First-principles data

| Crystal | Space group | Functional | Result |
|---|---|---|---|
| La2ZnRuO6 | R-3 | r2SCAN | heat capacity at constant volume (50 K) 44 J/(mol K); heat capacity at constant volume (100 K) 102 J/(mol K); heat capacity at constant volume (200 K) 174 J/(mol K); heat capacity at constant volume (298 K) 207 J/(mol K); heat capacity at constant volume (600 K) 237 J/(mol K); heat capacity at constant volume (1000 K) 245 J/(mol K) |
| Fe3OF5 | C2/m | r2SCAN+U | phonon entropy Sph(50 K) 10.8 J/(mol K); phonon entropy Sph(100 K) 48.6 J/(mol K); phonon entropy Sph(200 K) 135.0 J/(mol K); phonon entropy Sph(298 K) 204.3 J/(mol K); phonon entropy Sph(600 K) 346.5 J/(mol K); phonon entropy Sph(1000 K) 458.1 J/(mol K) |